DFT results

According to BEEF-vdW, a Mo5W6Nb(001) slab (Immm, orthorhombic) (t_film = 6.7 Å) has a D(E) averaged from about 0.2 eV below to about 0.2 eV above E_F of 0.976 states/eV per atom.
According to r2SCAN, Sr2Pd4PtGe3 (P-4m2) has a distance between the nearest palladium and germanium atoms of 2.44 Å, a distance between the nearest palladium and platinum atoms of 2.65 Å and a distance between the nearest strontium and palladium atoms of 3.25 Å.
According to rVV10, MgGa2S2Te2 (C2) has a theoretical smallest direct gap of 1.439 eV.
According to r2SCAN, PdVTi (P4/nmm, tetragonal) has a σ_abs/V for a small spherical nanoparticle in water at λ = 400–700 nm of 11 μm²/μm³ and a σ_abs/V for a small spherical nanoparticle in water at λ = 700–1350 nm of 4.2 μm²/μm³.
At the r2SCAN+rVV10 level, TiPtGe(110) (F-43m)/Ag3PO4(110) (P-43n) shows an ideal work of separation (W_sep) of 2.47 J/m2, a shortest nearest-neighbor distance across the interface of 1.87 Å and an interface dipole barrier of -0.40 eV.
According to r2SCAN-L, CoMoSi (Pnma, orthorhombic) has a cell volume per atom of 12 Å³ per atom.
According to r2SCAN, CaMoO4 (I41/amd) has a mean force-constant self-term for Ca of 108 N/m, a mean force-constant self-term for Mo of 992 N/m and a mean force-constant self-term for O of 259 N/m.
At the r2SCAN level, an IrScNi2MgLi5O10(11-1) slab (C2, monoclinic) (remark: may be polar) shows a surface energy γ of 1.1 J/m2.